DFT results

formula & symmetry & functional & remark & result \\
\hline
TiWO5 & Amm2 & MACE-MPA-0 (machine-learned potential) & - & unit cell volume 190.0 Å³; number of atoms in the cell 14 \\
AgSb2Te4 & R-3m & r2SCAN+D4 & - & unit cell volume (hexagonal axes, Z = 3) 631.5 Å³ \\
Re4Os5Pd & Amm2 & DFT (r2SCAN) & - & unit cell volume (Z = 2) 285.2 Å³ \\
Pb4CdSTe4 & R-3m & hybrid DFT (HSE06) & - & unit cell volume (hexagonal axes, 30 atoms) 944.2 Å³ \\
YTiBr2Cl4 & P1 & r2SCAN+D3(BJ) & - & unit cell volume (Z = 1) 228.9 Å³ \\
Ta4CoP & P4/mcc & SevenNet-l3i5 (machine-learned potential) & - & unit cell volume (Z = 2) 189.1 Å³ \\
Mg3Sn3S4Se2 & P3m1 & DFT (PBEsol) & - & unit cell volume 257.0 Å³; number of formula units Z 1; volume per atom 21.42 Å³ \\
CaAuZn2Si & I4mm & r2SCAN+SOC & - & unit cell volume 185.9 Å³; number of formula units Z 2 \\
AlB & P-3m1 & DFT (r2SCAN) & - & unit cell volume (Z = 6) 126.7 Å³; volume per atom 10.56 Å³ \\
LiF & P63/mmc & DFT (r2SCAN) & - & unit cell volume 96.84 Å³; number of atoms in the cell 12; volume per atom 8.070 Å³ \\
semi-Heusler MnCuSb & - & r2SCAN+rVV10 & - & unit cell volume (Z = 4) 222.1 Å³ \\
In3AlN4 & R-3m & DFT (PBEsol) & - & unit cell volume (hexagonal axes, 24 atoms) 274.8 Å³ \\
MgAg2GeO4 & I-4 & HISS & - & unit cell volume (16 atoms) 218.9 Å³; volume per atom 13.68 Å³ \\
MgCoO2 & P3m1 & rigid-ion Morse (force field) & not the ground state & unit cell volume (Z = 1) 48.09 Å³ \\
Al3GaPAs3 & Cm & PET-OMAD-S (machine-learned potential) & - & unit cell volume 355.3 Å³; number of formula units Z 2 \\
SnNbF6 & C2/m & HSE06+D3 & - & unit cell volume (32 atoms) 420.8 Å³; volume per atom 13.15 Å³ \\
CaAlSiN3 & Cc & RPBE & - & unit cell volume (24 atoms) 292.3 Å³ \\
La2CF & R-3m & DFT (PBEsol) & - & unit cell volume (hexagonal axes) 227.5 Å³; number of atoms in the cell 12 \\
Mn4Fe3S7 & Pmmn & DFT (r2SCAN) & - & unit cell volume 570.4 Å³; number of formula units Z 2 \\
Cu3AsSe3S & R3m & revPBE & - & unit cell volume (hexagonal axes) 532.0 Å³; number of formula units Z 3; volume per atom 22.17 Å³ \\
Fe2HfCl10 & C2/m & r2SCAN+rVV10 & - & unit cell volume (26 atoms) 625.8 Å³ \\
Ag3Zn2Al & P21/m & DFT (r2SCAN) & - & unit cell volume (12 atoms) 189.4 Å³ \\
Ca4MgAg & P4/mmm & DFT (r2SCAN) & - & unit cell volume (Z = 1) 197.9 Å³ \\
Fr2CuCl5 & P4/mmm & DFT (PBEsol) & - & unit cell volume 261.3 Å³; number of formula units Z 1; volume per atom 32.66 Å³ \\
monoclinic K2ReBr6 & P21/c & r2SCAN+rVV10 & - & unit cell volume 547.4 Å³; number of atoms in the cell 18 \\
GaAl4As2Sb3 & I-4m2 & TPSS & - & unit cell volume 543.7 Å³; number of formula units Z 2 \\
LuNi2TaO6 & R3 & CAM-B3LYP & - & unit cell volume (hexagonal axes) 341.1 Å³; number of atoms in the cell 30 \\
rock-salt GeC & Fm-3m & DFT (PBE) & - & unit cell volume (8 atoms) 86.62 Å³ \\
RhCo & R-3m & DFT (PBE) & - & unit cell volume (hexagonal axes) 77.35 Å³; number of formula units Z 3 \\
HgS & P63mc & PET-OMat-S (machine-learned potential) & - & unit cell volume (16 atoms) 431.7 Å³ \\
ScAlO3 & R3c & DFT (r2SCAN) & - & unit cell volume (hexagonal axes, 30 atoms) 292.8 Å³ \\
SrNi3 & R-3m & DFT (r2SCAN) & - & unit cell volume (hexagonal axes, 36 atoms) 554.4 Å³; volume per atom 15.40 Å³ \\